Task: estimate the r2SCAN meta-GGA result for Ba2SbAsO6 in Cm.
Answer: unit-cell volume 602.3 Å³ and number of formula units Z 4